Calculated properties

SbVSe4 in P-6m2 | PBE+D3(BJ) | unit cell volume (Z = 1) 133.4 Å³ | volume per atom 22.23 Å³
SrCa2F6 in P-31m | GGA-PBEsol | unit cell volume (Z = 1) 150.1 Å³